First-principles data

Formula; Method; Remark; Computed insulator gap [eV]
amorphous Ga2Zr2O7 on 4H-SiC; dielectric-dependent PBE0; a learned potential made the glass; 5.647
a-B0.6Zn0.4O0.79N0.34 in contact with Si; dielectric-dependent PBE0; "a learned potential made the glass; this method failed its lab check"; 5.412
a-Al0.9Hf0.1O1.55 in contact with Si3Ge; dielectric-dependent PBE0; "a learned potential made the glass; this method failed its lab check"; 7.107
amorphous Ga0.8Hf0.2O1.37N0.15 on Si; dielectric-dependent PBE0; "a learned potential made the glass; this method failed its lab check"; 4.507
a-Ta0.6La0.4O2.1 in contact with AlGaAs2; dielectric-dependent PBE0; "a learned potential made the glass; this method failed its lab check"; 5.865
a-MgZrO3 in contact with GaN; dielectric-dependent PBE0; a learned potential made the glass; 5.96
a-Sc0.7Ba0.3O0.82N0.35 in contact with AlGaAs2; dielectric-dependent PBE0; "a learned potential made the glass; this method failed its lab check"; 3.471
a-Er0.8Ba0.2O0.85N0.37 in contact with GaN; dielectric-dependent PBE0; "a learned potential made the glass; 4f levels left out"; 3.316
a-Ca0.6Sr0.4O in contact with GaN; dielectric-dependent PBE0; a learned potential made the glass; 4.55
amorphous Ho0.8Sn0.2O1.6 on 4H-SiC; dielectric-dependent PBE0; "a learned potential made the glass; 4f levels left out"; 4.774
a-Si0.9Be0.1O1.9 in contact with Si; dielectric-dependent PBE0; "a learned potential made the glass; this method failed its lab check"; 9.516
a-Ga2O3 in contact with 4H-SiC; dielectric-dependent PBE0; a learned potential made the glass; 4.69
a-Ga0.6Al0.4O1.5 in contact with 4H-SiC; dielectric-dependent PBE0; a learned potential made the glass; 5.384
a-Hf0.8Zr0.2O2 in contact with monolayer MoTe2; dielectric-dependent PBE0; "a learned potential made the glass; this method failed its lab check"; 6.066
a-Sc0.9Ba0.1O1.45 in contact with GaN; dielectric-dependent PBE0; a learned potential made the glass; 5.879